DFT results

MACE-MPA-0 (machine-learned potential) predicts that LaB$_{6}$ [Pm$\bar{3}$m] has a volume of the unit cell of 72.81 Å³ and a number of atoms in the cell of 7.
r2SCAN predicts that Na$_{2}$BrCl [P4/mmm] (remark: doubtful: the differences between the cells may be largely numerical noise or rounding) has a volume of the unit cell of 94.95 Å³ and a number of formula units Z of 1.
PBEsol predicts that NbTa$_{3}$O$_{10}$ [Pm] has a volume of the unit cell (14 atoms) of 193.2 Å³.
r2SCAN predicts that InPd$_{6}$Ni [Fm$\bar{3}$m] has a volume of the unit cell (32 atoms) of 483.2 Å³.